PdCo₇Si₂Ge₂ (space group Pm) | DFT (LDA) | density of states within about 0.4 eV of the Fermi energy: 1.072 states/eV per atom | spin polarization ratio near the Fermi energy: -14.13 % | largest on-site spin moment: 0.410 μ_B
La₂RuRhB₂N₂ (space group P4̄m2) | DFT-r2SCAN | average Bader volume of La: 19.1 Å3 | average Bader volume of Ru: 16.1 Å3 | average Bader volume of Rh: 16.2 Å3 | average Bader volume of B: 5.8 Å3 | average Bader volume of N: 15.1 Å3
strontium palladium oxide Sr₂PdO₄ (space group Pbam) | r2SCAN shifted to the HSE06 gap | refractive index along the a axis at 589 nm: 2.42 | refractive index n_b at 589 nm: 2.34 | refractive index at 589 nm for light polarized along c: 2.67
SrMg5As4 (space group P-3m1) | DFT-r2SCAN | hole effective mass m_h* harmonically averaged over directions: 0.270 mₑ
CuAlTeS (space group Cc), Ho substitutional on Cu | r2SCAN with HSE06 band edges (remark: 4f levels left out) | double donor level (2+/+) above E_v: 1.16 eV | double donor level (2+/+) below E_c: 1.33 eV | donor level (+/0) above E_v: 1.43 eV | donor level (+/0) below E_c: 1.05 eV | transition level (0/2−) above E_v: 2.30 eV | transition level (0/2−) below E_c: 0.18 eV
Sn₃Bi₆SbAs₂ (space group C2/m) | vdW-DF2 | E_f: 0.13 eV per atom
BaSn0.5Ti0.5O3/LaScO3 on BaSn0.5Ti0.5O3(001) | a dielectric-dependent hybrid + spin-orbit coupling (remark: this method failed a lab check: barrier for electrons) | conduction band offset ΔE_c (positive if lower in BaSn₀.₅Ti₀.₅O₃): 1.557 eV
titanium copper germanide TiCuGe (space group Pnma) | DFT-r2SCAN | superconducting Tc (mu* = 0.10): 0.11 K | superconducting Tc (mu* = 0.16): 0.00 K